Computed values

- La2Pt4Ga3P (space group P-4m2): r2SCAN free-carrier plasma energy without interband screening 4.00 eV, lowest unscreened intraband plasma energy over electric-field directions 1.72 eV, lowest plasmon frequency 12.56 eV, plasmonic quality factor −ε1/ε2 at 633 nm 0.33, solar-weighted absorptance of an optically thick sample 41 %, visible light transmittance of a 10 nm film 34 %
- Cd4HgSSe4 (space group R3m): Stillinger-Weber (force field) lowest zone-center optical phonon frequency (negative if imaginary) 36.72 cm^-1
- SrLu2O4 (space group Pnma): GW (G₀W₀@r²SCAN) theoretical energy gap 6.07 eV
- 2H-MoS2 (space group P63/mmc), Br on S's site: DD-RSH-CAM zero-phonon line (ZPL) for hole capture at q = 0 0.88 eV, lattice relaxation energy for hole capture by the 0 charge state 0.21 eV, mean phonon energy ħω for hole capture at q = 0 27 meV, lower bound on the electron–phonon coupling strength (Huang–Rhys S) for hole capture at defect charge 0 7.5, classical hole capture barrier (q = 0) 0.55 eV, emission peak energy for radiative hole capture in charge state 0 0.67 eV
- ScZrNS (space group R3m): r2SCAN optical dielectric constant (real part, 633 nm) 0.80, optical dielectric constant (imaginary part, 633 nm) 14
- BeCdSeTe (space group Pmm2): PBEsol volume per atom 24.8 Å³/atom
- dinickel boride (space group I4/mcm), Cl_i center: r2SCAN lattice volume expansion due to a single chlorine interstitial 25.6 Å^3, net cell magnetic moment change ΔM for one added Cl atom 0.00 Bohr magnetons
- Y4Ru2CuZn (space group R-3m): r2SCAN bulk modulus B0 95 GPa